Compound & Space group & Case & Method & Remark & Surface energy [J/m2] \\
\hline
Ag$_{2}$GeSSe$_{2}$ & No. 36 & (010) slab, 7.1-Å-thick slab & r2SCAN+rVV10 & - & 0.30 \\
YbPdGa & No. 62 & (100) slab, outermost layer Yb, subsurface Ga & r2SCAN & - & 1.21 \\
spinel nickel germanate & - & (210) slab & r2SCAN+U+rVV10 & - & 2.07 \\
SrTaF$_{7}$ & No. 11 & (110) slab & r2SCAN & - & 0.37 \\
ZnTa$_{2}$N$_{4}$ & No. 227 & (310) slab & r2SCAN & - & 1.76 \\
Nb2PdSe2S4 & C2/m & (40-1) surface, ending in S over S, Nb, Se and Pd & r2SCAN+rVV10 & - & 0.34 \\
Ta$_{2}$MoOs & No. 225 & (111) slab & r2SCAN & - & 3.55 \\
TaPt & No. 51 & (001) slab, 14.9-Å-thick slab & HSE06 & doubtful: it includes the strain energy of another functional's geometry & 2.50 \\